DFT results

tetragonal ordered Sc0.8Al0.2N (space group I4/m) / PET-OMAD-S (machine-learned potential) / elastic modulus C44: 167.8 GPa / Poisson's ratio (Hill): 0.198 / longitudinal wave velocity of the polycrystalline aggregate: 9.851 km s⁻¹ / speed of sound (shear waves, polycrystal): 6.046 km s⁻¹ / θ_D from the mean sound velocity: 903.7 K
Lu2O2S (space group P63/mmc) / PET-OMat-S+D3(BJ) (machine-learned potential) / elastic modulus C44: 82.08 GPa / Poisson's ratio (Hill): 0.276 / longitudinal wave velocity of the polycrystalline aggregate: 5.076 km s⁻¹ / speed of sound (shear waves, polycrystal): 2.824 km s⁻¹ / θ_D from the mean sound velocity: 379.2 K